Within GGA-PBEsol, Ag1 Ba2 Cu1 Sc2 Se6 (space group Pm) is found to have a volume of the unit cell of 294.7 Å³ and a number of formula units Z of 1.
Within r²SCAN, Ag1 Al1 Cd2 S4 (space group I-42m) is found to have a volume of the unit cell of 372.2 Å³, a number of atoms in the cell of 16 and a volume per atom of 23.26 Å³.
Within HSE, Mg1 Ni1 O2 (space group Pmmm) is found to have a volume of the unit cell of 36.56 Å³, a number of formula units Z of 1 and a volume per atom of 9.141 Å³.
Within r2SCAN+U, Cr1 O4 Os1 (space group Cmmm) is found to have a volume of the unit cell (Z = 2) of 123.7 Å³.
Within r²SCAN, Hg2 In2 Sr1 (space group I4/mmm) is found to have a volume of the unit cell (Z = 2) of 272.7 Å³ and a volume per atom of 27.27 Å³.
Within MS2, alpha-MoB2 (space group P6/mmm) is found to have a volume of the unit cell (Z = 1) of 26.07 Å³.
Within r²SCAN, As4 Cs1 Mn2 Rb1 Zn2 (space group C222) is found to have a volume of the unit cell of 510.6 Å³ and a number of formula units Z of 2.
As1 F6 Li1 (space group R-3) was studied in r2SCAN+rVV10, where its volume of the unit cell (hexagonal axes) equals 263.8 Å³, its number of formula units Z equals 3 and its volume per atom equals 10.99 Å³.
Ge1 Pd1 Pt1 Si1 (space group Pmn2₁) was studied in GGA-PBEsol, where its volume of the unit cell equals 123.3 Å³ and its number of formula units Z equals 2.
Within PBE+D3(BJ), Al1 As4 B3 (space group Imm2) is found to have a volume of the unit cell of 304.5 Å³, a number of atoms in the cell of 16 and a volume per atom of 19.03 Å³.
Be1 S2 Te1 Zn2 (space group P3m1) was studied in GGA-PBEsol, where its volume of the unit cell (6 atoms) equals 121.4 Å³.
Within GGA-PBEsol, K4TiSe4 (space group P-43m) is found to have a volume of the unit cell of 287.3 Å³ and a number of atoms in the cell of 9.
Within r²SCAN, B2 RuAl (space group Pm-3m) is found to have a volume of the unit cell of 26.52 Å³ and a number of atoms in the cell of 2.
Na2 O6 P1 V1 (space group P2₁/c) was studied in r²SCAN, where its volume of the unit cell (40 atoms) equals 539.2 Å³.
SbInO3 (space group R3c) was studied in HSE (remark: doubtful: this method may have relaxed the cell to another structure than the given one), where its volume of the unit cell (hexagonal axes) equals 476.4 Å³ and its number of formula units Z equals 6.
Within r²SCAN, Bi2 Hf1 (space group P4/nmm) is found to have a volume of the unit cell of 162.3 Å³ and a number of formula units Z of 2.
Ac1 Ca1 Ga1 O4 (space group I4mm) was studied in GGA-PBEsol, where its volume of the unit cell equals 185.1 Å³ and its number of atoms in the cell equals 14.
Within SevenNet-0 (machine-learned potential), ordered HfS₁.₂₅Se₀.₇₅ (space group Cm) is found to have a volume of the unit cell (24 atoms) of 581.9 Å³.
ZrSiO4 (space group P63mc) was studied in GGA-PBEsol, where its volume of the unit cell (12 atoms) equals 280.9 Å³ and its volume per atom equals 23.41 Å³.
Within OFR2, alpha-MnAs (space group P63/mmc) is found to have a volume of the unit cell of 63.20 Å³ and a number of formula units Z of 2.
MgCl2 (space group P42/mnm) was studied in PW91, where its volume of the unit cell (6 atoms) equals 137.3 Å³.
Within r²SCAN, C4 Hf1 Mo1 Ta2 (space group C2/m) is found to have a volume of the unit cell (Z = 2) of 179.7 Å³.
Within GGA-PBEsol, Ga1 Hf2 Nb1 (space group P4/mmm) is found to have a volume of the unit cell (4 atoms) of 74.21 Å³.
Na1 Rb1 S1 (space group P4/nmm) was studied in r2SCAN+rVV10, where its volume of the unit cell (Z = 2) equals 163.3 Å³ and its volume per atom equals 27.21 Å³.
Co1 Pt5 (space group C2/m) was studied in r²SCAN, where its volume of the unit cell (12 atoms) equals 177.1 Å³ and its volume per atom equals 14.76 Å³.
Mg26 Se27 Sn1 (space group Fm-3m) was studied in HSEsol, where its volume of the unit cell (Z = 4) equals 4383 Å³.
fluorite-type PtAl₂ (space group Fm-3m) was studied in EAM (force field), where its volume of the unit cell equals 202.7 Å³ and its number of atoms in the cell equals 12.
Rb1 Sb1 Zn1 (space group P6₃/mmc) was studied in r²SCAN, where its volume of the unit cell (Z = 2) equals 202.1 Å³ and its volume per atom equals 33.69 Å³.
Zn4BeS5 (space group I-4) was studied in r²SCAN, where its volume of the unit cell (20 atoms) equals 368.2 Å³ and its volume per atom equals 18.41 Å³.
Within r2SCAN+SOC, Br1 H1 S1 Tl2 (space group P4mm) is found to have a volume of the unit cell (Z = 1) of 132.1 Å³.
As2 Cr1 (space group Pnn2) was studied in N12, where its volume of the unit cell equals 96.03 Å³, its number of formula units Z equals 2 and its volume per atom equals 16.01 Å³.
Within r²SCAN, Al6 N30 O2 Si18 Y1 (space group P1) is found to have a volume of the unit cell of 612.2 Å³ and a number of formula units Z of 1.